DFT results

formula & space group & method & result \\
\hline
Ti$_{5}$Sr$_{5}$O$_{13}$ & P4/m, #83 & r²SCAN & conventional cell volume (23 atoms) 297.6 Å³ \\
MgLi$_{6}$I$_{8}$ & Fm$\bar{3}$m, #225 & MS2 & conventional cell volume 1697 Å³; number of atoms in the cell 60 \\
Al2InAs3 & Cmc21 & HSE06 & conventional cell volume 589.7 Å³; number of atoms in the cell 24 \\
Tl$_{3}$NaBr$_{4}$ & Cmmm, #65 & LDA & conventional cell volume (Z = 2) 509.5 Å³ \\
VBi$_{2}$O$_{5}$ & Cmc2$_{1}$, #36 & PBEsol & conventional cell volume 481.6 Å³; number of atoms in the cell 32 \\
IrAsTe & P2$_{1}$3, #198 & r2SCAN+rVV10 & conventional cell volume (12 atoms) 236.5 Å³ \\
DyRbS$_{2}$ & R$\bar{3}$m, #166 & r2SCAN+rVV10 & conventional cell volume (hexagonal axes) 322.1 Å³; number of formula units Z 3 \\
rhombohedral tungsten disulphide & - & PET-MAD-S 1.6+D3(BJ) (machine-learned potential) & conventional cell volume (hexagonal axes) 160.8 Å³; number of atoms in the cell 9 \\